At the r2SCAN shifted to the HSE06 gap level, CaCN2 (Pnma) shows a refractive index n (λ → ∞) of 1.85, a high-frequency dielectric constant of 3.41, a n(589 nm) of 1.88, a long-wavelength birefringence of 0.434, an optical birefringence at 589 nm of 0.470 and an Abbe value of 34. At the r2SCAN shifted to the HSE06 gap + spin-orbit coupling level, Cs4PbGe3Cl12 (Im-3m) shows a refractive index n (λ → ∞) of 2.24, a high-frequency dielectric constant of 5.04, a n(589 nm) of 2.44, a photon energy at which the direct absorption coefficient reaches 1 μm⁻¹ of 1.27 eV, a calculated energy difference ΔE (absorption onset minus band gap) of 0.12 eV and a photon energy at which the direct absorption coefficient reaches 10 μm⁻¹ of 2.29 eV. At the r2SCAN+rVV10 shifted to the HSE06 gap level, C6H6FeN3O2S (P-1) shows a refractive index n (λ → ∞) of 2.18, a high-frequency dielectric constant of 4.75, a n(589 nm) of 2.43, a long-wavelength birefringence of 0.600, an optical birefringence at 589 nm of 0.789 and a photon energy at which the direct absorption coefficient reaches 1 μm⁻¹ of 2.44 eV. According to r2SCAN+rVV10 shifted to the HSE06 gap, C12H24Si3 (Fdd2) has a refractive index n (λ → ∞) of 1.61, a high-frequency dielectric constant of 2.60, a n(589 nm) of 1.64, a long-wavelength birefringence of 0.048, an optical birefringence at 589 nm of 0.054 and an Abbe value of 37. According to r2SCAN shifted to the HSE06 gap, ordered Ba0.75Sr0.25Si2O2N2 (P1) has a refractive index n (λ → ∞) of 1.82, a high-frequency dielectric constant of 3.32, a n(589 nm) of 1.84, a long-wavelength birefringence of 0.032, an optical birefringence at 589 nm of 0.034 and an Abbe value of 54. According to r2SCAN+rVV10 shifted to the HSE06 gap, ReH6Cl12 (P-1) has a refractive index n (λ → ∞) of 2.25, a high-frequency dielectric constant of 5.07, a n(589 nm) of 2.29, a long-wavelength birefringence of 0.513, an optical birefringence at 589 nm of 0.388 and a photon energy at which the direct absorption coefficient reaches 1 μm⁻¹ of 1.09 eV. At the r2SCAN+U shifted to the HSE06 gap level, LiMnP4O12 (P1) shows a refractive index n (λ → ∞) of 1.60, a high-frequency dielectric constant of 2.55, a n(589 nm) of 1.62, a long-wavelength birefringence of 0.090, an optical birefringence at 589 nm of 0.108 and an Abbe value of 39. According to r2SCAN+rVV10 shifted to the HSE06 gap, PbCl2-type BaBrCl (Pnma) has a refractive index n (λ → ∞) of 1.80, a high-frequency dielectric constant of 3.25, a n(589 nm) of 1.83, a long-wavelength birefringence of 0.014, an optical birefringence at 589 nm of 0.015 and an Abbe value of 39. According to r2SCAN shifted to the HSE06 gap, CrAsS (P213) has a refractive index n (λ → ∞) of 3.50, a high-frequency dielectric constant of 12.3, a n(589 nm) of 4.44, a photon energy at which the direct absorption coefficient reaches 1 μm⁻¹ of 2.18 eV, a calculated energy difference ΔE (absorption onset minus band gap) of 0.36 eV and a photon energy at which the direct absorption coefficient reaches 10 μm⁻¹ of 2.32 eV. At the r2SCAN+rVV10 shifted to the HSE06 gap level, C7H4BClF3KO (P21/c) shows a refractive index n (λ → ∞) of 1.67, a high-frequency dielectric constant of 2.79, a n(589 nm) of 1.71, a long-wavelength birefringence of 0.288, an optical birefringence at 589 nm of 0.328 and an Abbe value of 23. At the r2SCAN shifted to the HSE06 gap + spin-orbit coupling level, CsTl(BH4)2 (R-3m) shows a refractive index n (λ → ∞) of 1.70, a high-frequency dielectric constant of 2.89, a n(589 nm) of 1.74, a long-wavelength birefringence of 0.015, an optical birefringence at 589 nm of 0.017 and an Abbe value of 29. According to r2SCAN shifted to the HSE06 gap, CaB3O4(OH)3·H2O (P21/c) has a refractive index n (λ → ∞) of 1.59, a high-frequency dielectric constant of 2.52, a n(589 nm) of 1.60, a long-wavelength birefringence of 0.035, an optical birefringence at 589 nm of 0.036 and an Abbe value of 88. In experiments on CaB3O4(OH)3·H2O (P21/c), the refractive index is 1.592 (colemanite, at 589 nm) and the size of the birefringence is 0.028 (colemanite, single crystal, at 589 nm). At the r2SCAN+rVV10 shifted to the HSE06 gap level, NaBaNbSe4 (P21/m) shows a refractive index n (λ → ∞) of 2.49, a high-frequency dielectric constant of 6.22, a n(589 nm) of 2.81, a long-wavelength birefringence of 0.100, an optical birefringence at 589 nm of 0.153 and a photon energy at which the direct absorption coefficient reaches 1 μm⁻¹ of 2.51 eV. According to r2SCAN+rVV10 shifted to the HSE06 gap, LiCeEuSe3 (Cmcm) has a refractive index n (λ → ∞) of 2.57, a high-frequency dielectric constant of 6.59, a n(589 nm) of 2.23, a long-wavelength birefringence of 0.151, an optical birefringence at 589 nm of 0.069 and a photon energy at which the direct absorption coefficient reaches 1 μm⁻¹ of 1.46 eV. At the r2SCAN+rVV10 shifted to the HSE06 gap level, C13H11BrO5 (P-1) shows a refractive index n (λ → ∞) of 1.79, a high-frequency dielectric constant of 3.19, a n(589 nm) of 1.85, a long-wavelength birefringence of 0.463, an optical birefringence at 589 nm of 0.573 and an Abbe value of 13. At the r2SCAN+rVV10 shifted to the HSE06 gap level, Sr2CaSnTe4 (P2/m) shows a refractive index n (λ → ∞) of 2.79, a high-frequency dielectric constant of 7.76, a n(589 nm) of 3.19, a long-wavelength birefringence of 0.063, an optical birefringence at 589 nm of 0.144 and a photon energy at which the direct absorption coefficient reaches 1 μm⁻¹ of 2.46 eV. According to r2SCAN+rVV10 shifted to the HSE06 gap, CsBi2Cl7 (Cmmm) has a refractive index n (λ → ∞) of 2.09, a high-frequency dielectric constant of 4.37, a n(589 nm) of 2.23, a long-wavelength birefringence of 0.097, an optical birefringence at 589 nm of 0.203 and an Abbe value of 8.5. At the r2SCAN+U shifted to the HSE06 gap level, Sr2TaWO6 (Fm-3m) shows a refractive index n (λ → ∞) of 2.52, a high-frequency dielectric constant of 6.35, a n(589 nm) of 4.50, a photon energy at which the direct absorption coefficient reaches 1 μm⁻¹ of 2.02 eV, a calculated energy difference ΔE (absorption onset minus band gap) of 1.47 eV and a photon energy at which the direct absorption coefficient reaches 10 μm⁻¹ of 2.12 eV. According to r2SCAN shifted to the HSE06 gap, CuMgP4O12 (C2/c) has a refractive index n (λ → ∞) of 1.58, a high-frequency dielectric constant of 2.49, a n(589 nm) of 1.59, a long-wavelength birefringence of 0.028, an optical birefringence at 589 nm of 0.030 and an Abbe value of 70. At the r2SCAN shifted to the HSE06 gap + spin-orbit coupling level, Ga2AtBr (C2/m) shows a refractive index n (λ → ∞) of 2.79, a high-frequency dielectric constant of 7.77, a n(589 nm) of 2.53, a long-wavelength birefringence of 0.929, an optical birefringence at 589 nm of 0.268 and a photon energy at which the direct absorption coefficient reaches 1 μm⁻¹ of 0.97 eV. At the r2SCAN shifted to the HSE06 gap + spin-orbit coupling level, Cs2BiWO4(PO4) (Ibca) shows a refractive index n (λ → ∞) of 1.82, a high-frequency dielectric constant of 3.32, a n(589 nm) of 1.86, a long-wavelength birefringence of 0.043, an optical birefringence at 589 nm of 0.047 and an Abbe value of 32. According to r2SCAN shifted to the HSE06 gap, Cm2MoN4 (Fddd) has a refractive index n (λ → ∞) of 2.80, a high-frequency dielectric constant of 7.83, a n(589 nm) of 3.10, a long-wavelength birefringence of 0.152, an optical birefringence at 589 nm of 0.122 and a photon energy at which the direct absorption coefficient reaches 1 μm⁻¹ of 2.19 eV. According to r2SCAN+rVV10 shifted to the HSE06 gap, Sr2BiF (Cmce) has a refractive index n (λ → ∞) of 2.88, a high-frequency dielectric constant of 8.29, a n(589 nm) of 3.73, a long-wavelength birefringence of 0.327, an optical birefringence at 589 nm of 0.653 and a photon energy at which the direct absorption coefficient reaches 1 μm⁻¹ of 1.32 eV. According to r2SCAN+rVV10 shifted to the HSE06 gap, Rb2NaInSb2 (Ibam) has a refractive index n (λ → ∞) of 2.80, a high-frequency dielectric constant of 7.82, a n(589 nm) of 3.51, a long-wavelength birefringence of 0.201, an optical birefringence at 589 nm of 0.309 and a photon energy at which the direct absorption coefficient reaches 1 μm⁻¹ of 1.71 eV. According to r2SCAN shifted to the HSE06 gap, PdIrF6 (P-31c) has a refractive index n (λ → ∞) of 2.04, a high-frequency dielectric constant of 4.15, a n(589 nm) of 2.45, a long-wavelength birefringence of 0.143, an optical birefringence at 589 nm of 0.386 and a photon energy at which the direct absorption coefficient reaches 1 μm⁻¹ of 2.08 eV. According to r2SCAN shifted to the HSE06 gap, SrMnPF (P4/nmm) has a refractive index n (λ → ∞) of 2.59, a high-frequency dielectric constant of 6.71, a n(589 nm) of 3.12, a long-wavelength birefringence of 0.397, an optical birefringence at 589 nm of 0.846 and a photon energy at which the direct absorption coefficient reaches 1 μm⁻¹ of 1.99 eV. According to r2SCAN shifted to the HSE06 gap, LiIn2GaF6 (Fm-3m) has a refractive index n (λ → ∞) of 1.88, a high-frequency dielectric constant of 3.54, a n(589 nm) of 1.95, an Abbe value of 16, a photon energy at which the direct absorption coefficient reaches 1 μm⁻¹ of 4.06 eV and a calculated energy difference ΔE (absorption onset minus band gap) of 0.26 eV. According to r2SCAN+rVV10 shifted to the HSE06 gap, C19H15ClN2O (P-1) has a refractive index n (λ → ∞) of 1.90, a high-frequency dielectric constant of 3.63, a n(589 nm) of 2.04, a long-wavelength birefringence of 0.591, an optical birefringence at 589 nm of 0.846 and a photon energy at which the direct absorption coefficient reaches 1 μm⁻¹ of 3.02 eV. According to r2SCAN+rVV10 shifted to the HSE06 gap, AgIO2F2 (Cmcm) has a refractive index n (λ → ∞) of 1.88, a high-frequency dielectric constant of 3.53, a n(589 nm) of 1.93, a long-wavelength birefringence of 0.122, an optical birefringence at 589 nm of 0.134 and an Abbe value of 24. At the r2SCAN+rVV10 shifted to the HSE06 gap level, C8H14ClGaN6S2 (P-1) shows a refractive index n (λ → ∞) of 1.97, a high-frequency dielectric constant of 3.88, a n(589 nm) of 2.30, a long-wavelength birefringence of 0.617, an optical birefringence at 589 nm of 1.276 and a photon energy at which the direct absorption coefficient reaches 1 μm⁻¹ of 2.32 eV. At the r2SCAN shifted to the HSE06 gap level, elpasolite-type (NH4)2NaGaF6 shows a refractive index n (λ → ∞) of 1.42, a high-frequency dielectric constant of 2.03, a n(589 nm) of 1.43, an Abbe value of 100, a photon energy at which the direct absorption coefficient reaches 1 μm⁻¹ of 8.74 eV and a calculated energy difference ΔE (absorption onset minus band gap) of 0.30 eV. At the r2SCAN shifted to the HSE06 gap level, PtSbP (P213) shows a refractive index n (λ → ∞) of 4.62, a high-frequency dielectric constant of 21.4, a n(589 nm) of 5.66, a photon energy at which the direct absorption coefficient reaches 1 μm⁻¹ of 1.20 eV, a calculated energy difference ΔE (absorption onset minus band gap) of 0.48 eV and a photon energy at which the direct absorption coefficient reaches 10 μm⁻¹ of 1.42 eV.